Computed values

| crystal | space group | theory | unit cell volume (hexagonal axes, 24 atoms) [Å³] |
|---|---|---|---|
| ordered Sc0.75Al0.25N | R-3m | SevenNet-l3i5 (machine-learned potential) | 258.0 |